Computed values

crystal  symmetry  theory  remark  result
SrCu2  P6/mmm  r²SCAN+rVV10  -  volume of the unit cell 64.89 Å³; number of formula units Z 1
SrMg4O5  C2/m  MACE-MPA-0 (machine-learned potential)  -  unit-cell volume 231.7 Å³; number of formula units Z 2
tetragonal Mn2Sb  -  SCAN  -  unit cell volume (Z = 2) 108.7 Å³
stannite-type Cu2CoSnSe4  -  PBEsol  -  cell volume 347.8 Å³; number of atoms in the cell 16; volume per atom 21.73 Å³
ScB7N8  Imm2  PBE+D3(BJ)  -  cell volume (32 atoms) 304.0 Å³
TaIr3Si2  P4/mmm  HSE06  -  cell volume V 82.69 Å³; number of atoms in the cell 6
VPd5Pt4  C2/m  r2SCAN  -  unit cell volume (Z = 2) 297.6 Å³; volume per atom 14.88 Å³
LiMg  P-6m2  CHGNet 0.3.0 (machine-learned potential)  -  unit cell volume 42.34 Å³; number of atoms in the cell 2
Tl4BaTe3  I4/mcm  r²SCAN+rVV10  -  cell volume V 1112 Å³; number of formula units Z 4
Cd3ZnSe4  Pmc2_1  PBEsol  -  cell volume V 426.3 Å³; number of formula units Z 2; volume per atom 26.65 Å³
Mg6S3OSe2  P1  HSE06  -  unit cell volume 257.2 Å³; number of atoms in the cell 12
Pt2PdNi3  P3m1  HSE12  doubtful  unit cell volume (Z = 1) 82.85 Å³